Calculated properties

DFT-HSE06 run on ZnSe₂O₅ (space group Pbcn), (010)-oriented surface, terminated by ZnO₃ over 2 Se, from the bulk band edges finished: CBM depth below vacuum = 3.45 eV